Simulation summary

crystal & space group & method & remark & E_mix (ref. CsLi3Ta4S12 and CsLi3Nb4S12, both Im-3) [meV/atom] \\
\hline
ordered Cs0.25Li0.75Ta0.5Nb0.5S3 & C2/m & DFT-PBEsol & doubtful: the cell and its end members may not have kept one structure & 0.197 \\